First-principles data

## Sr3BN3 (space group P4/mmm)
r2SCAN meta-GGA results
n(B 2p) per atom summed over filled states: 1.6
DOS-weighted average of E − E_VBM over occupied B 2p states: -4.82 eV
n(N 2p) per atom summed over filled states: 4.6
DOS-weighted average of E − E_VBM over occupied N 2p states: -2.87 eV

## Sr2Pb2CuFeO6 (space group Pmc21)
r2SCAN+U results
n(Fe 3d) per atom summed over filled states: 5.7
DOS-weighted average of E − E_VBM over occupied Fe 3d states: -5.87 eV
n(O 2p) per atom summed over filled states: 5.2
DOS-weighted average of E − E_VBM over occupied O 2p states: -3.02 eV

## C14H15N5S (space group P-1)
r2SCAN+rVV10 results
n(S 3p) per atom summed over filled states: 3.9
DOS-weighted average of E − E_VBM over occupied S 3p states: -4.01 eV

## CaCuGaGe2 (space group I-4m2)
r2SCAN meta-GGA results
n(Ge 4s) per atom summed over filled states: 1.4
DOS-weighted average of E − E_F over occupied Ge 4s states: -9.55 eV
n(Ge 4p) per atom summed over filled states: 3.3
DOS-weighted average of E − E_F over occupied Ge 4p states: -3.83 eV

## CsLiSO4 (space group P21/c)
r2SCAN meta-GGA results
n(Cs 5p) per atom summed over filled states: 6.0
DOS-weighted average of E − E_VBM over occupied Cs 5p states: -5.97 eV
n(S 3p) per atom summed over filled states: 1.2
DOS-weighted average of E − E_VBM over occupied S 3p states: -5.84 eV
n(O 2p) per atom summed over filled states: 5.0
DOS-weighted average of E − E_VBM over occupied O 2p states: -2.48 eV

## neodymium nickel germanide NdNi2Ge2 (space group I4/mmm)
r2SCAN meta-GGA results
n(Nd 5d) per atom summed over filled states: 2.3
DOS-weighted average of E − E_F over occupied Nd 5d states: -2.62 eV
n(Ni 3d) per atom summed over filled states: 8.9
DOS-weighted average of E − E_F over occupied Ni 3d states: -1.96 eV
n(Ge 4s) per atom summed over filled states: 1.4
DOS-weighted average of E − E_F over occupied Ge 4s states: -9.16 eV

## cesium bismuth zinc bromide CsBiZn2Br8 (space group R-3)
r2SCAN+rVV10 results
n(Cs 5p) per atom summed over filled states: 6.0
DOS-weighted average of E − E_VBM over occupied Cs 5p states: -6.72 eV
n(Bi 6s) per atom summed over filled states: 2.0
DOS-weighted average of E − E_VBM over occupied Bi 6s states: -9.88 eV
n(Bi 6p) per atom summed over filled states: 2.0
n(Zn 3d) per atom summed over filled states: 10

## intermetallic BaSrPd2In2 (space group P-3m1)
r2SCAN meta-GGA results
n(Ba 5p) per atom summed over filled states: 6.0
DOS-weighted average of E − E_F over occupied Ba 5p states: -13.92 eV
n(Pd 4d) per atom summed over filled states: 9.5
DOS-weighted average of E − E_F over occupied Pd 4d states: -2.78 eV
n(In 5s) per atom summed over filled states: 1.5
DOS-weighted average of E − E_F over occupied In 5s states: -5.51 eV

## intermetallic LaMg6In4 (space group P-6m2)
r2SCAN meta-GGA results
n(In 5p) per atom summed over filled states: 3.3
DOS-weighted average of E − E_F over occupied In 5p states: -2.33 eV

## Ti3NbMn (space group C2/m)
r2SCAN meta-GGA results
n(Ti 3d) per atom summed over filled states: 2.9
DOS-weighted average of E − E_F over occupied Ti 3d states: -1.59 eV
n(Nb 4d) per atom summed over filled states: 4.5
DOS-weighted average of E − E_F over occupied Nb 4d states: -1.72 eV
n(Mn 3d) per atom summed over filled states: 6.0
DOS-weighted average of E − E_F over occupied Mn 3d states: -1.52 eV

## Sr4CaSi3 (space group I4/mcm)
r2SCAN meta-GGA results
n(Si 3p) per atom summed over filled states: 4.1
DOS-weighted average of E − E_F over occupied Si 3p states: -1.14 eV

## ordered In0.0625Ga0.875Al0.0625 (space group Amm2)
r2SCAN meta-GGA results
n(In 5s) per atom summed over filled states: 1.1
DOS-weighted average of E − E_F over occupied In 5s states: -4.93 eV
n(In 5p) per atom summed over filled states: 1.8
DOS-weighted average of E − E_F over occupied In 5p states: -4.56 eV
n(Ga 4s) per atom summed over filled states: 1.2
DOS-weighted average of E − E_F over occupied Ga 4s states: -5.17 eV

## Ba2CuMgMn2F14 (space group P-1)
r2SCAN+U results
n(F 2p) per atom summed over filled states: 5.7
DOS-weighted average of E − E_VBM over occupied F 2p states: -3.71 eV

## intermetallic Ce2RhIn8 (space group P4/mmm)
r2SCAN meta-GGA results
n(In 5s) per atom summed over filled states: 1.1
DOS-weighted average of E − E_F over occupied In 5s states: -5.46 eV
n(In 5p) per atom summed over filled states: 1.8
DOS-weighted average of E − E_F over occupied In 5p states: -2.86 eV

## RhGeO4 (space group I41md)
r2SCAN meta-GGA results
n(O 2p) per atom summed over filled states: 4.9
DOS-weighted average of E − E_F over occupied O 2p states: -4.08 eV

## lanthanum niobium oxide La2NbO5 (space group I4/m)
r2SCAN meta-GGA results
n(La 5d) per atom summed over filled states: 1.1
DOS-weighted average of E − E_VBM over occupied La 5d states: -2.80 eV
n(La 4f) per atom summed over filled states: 0.2
DOS-weighted average of E − E_VBM over occupied La 4f states: -1.75 eV
n(Nb 4d) per atom summed over filled states: 2.9
DOS-weighted average of E − E_VBM over occupied Nb 4d states: -3.21 eV

## titanium copper phosphide TiCu2P (space group I41/amd)
r2SCAN meta-GGA results
n(Ti 3d) per atom summed over filled states: 3.1
DOS-weighted average of E − E_F over occupied Ti 3d states: -2.48 eV
n(Cu 3d) per atom summed over filled states: 9.7
DOS-weighted average of E − E_F over occupied Cu 3d states: -3.52 eV
n(P 3p) per atom summed over filled states: 4.0
DOS-weighted average of E − E_F over occupied P 3p states: -4.93 eV

## Y8RhGa3 (space group P63mc)
r2SCAN meta-GGA results
n(Ga 4p) per atom summed over filled states: 2.6
DOS-weighted average of E − E_F over occupied Ga 4p states: -1.80 eV

## intermetallic Y4PtZn (space group F-43m)
r2SCAN meta-GGA results
n(Y 4d) per atom summed over filled states: 2.1
DOS-weighted average of E − E_F over occupied Y 4d states: -1.53 eV
n(Pt 5d) per atom summed over filled states: 8.9
DOS-weighted average of E − E_F over occupied Pt 5d states: -3.84 eV
n(Zn 3d) per atom summed over filled states: 10
DOS-weighted average of E − E_F over occupied Zn 3d states: -6.90 eV

## intermetallic LaAg3Al (space group I4mm)
r2SCAN meta-GGA results
n(Al 3p) per atom summed over filled states: 2.5
DOS-weighted average of E − E_F over occupied Al 3p states: -2.46 eV

## scandium zirconium titanium oxide ScZr2TiO (space group P4/mmm)
r2SCAN meta-GGA results
n(O 2p) per atom summed over filled states: 4.9
DOS-weighted average of E − E_F over occupied O 2p states: -6.88 eV

## Sc3CI5 (space group P-1)
r2SCAN+rVV10 results
n(Sc 3d) per atom summed over filled states: 1.8
DOS-weighted average of E − E_VBM over occupied Sc 3d states: -3.05 eV
n(C 2p) per atom summed over filled states: 3.3
n(I 5p) per atom summed over filled states: 5.3
DOS-weighted average of E − E_VBM over occupied I 5p states: -3.89 eV

## intermetallic YbMgNi4 (space group F-43m)
r2SCAN meta-GGA results
n(Yb 5d) per atom summed over filled states: 2.8
DOS-weighted average of E − E_F over occupied Yb 5d states: -2.87 eV
n(Yb 4f) per atom summed over filled states: 13.6
n(Ni 3d) per atom summed over filled states: 8.9
DOS-weighted average of E − E_F over occupied Ni 3d states: -1.84 eV

## hafnium gallium antimonide Hf3Ga2Sb (space group Pbcm)
r2SCAN meta-GGA results
n(Sb 5s) per atom summed over filled states: 1.4
DOS-weighted average of E − E_F over occupied Sb 5s states: -10.80 eV
n(Sb 5p) per atom summed over filled states: 3.5
DOS-weighted average of E − E_F over occupied Sb 5p states: -4.21 eV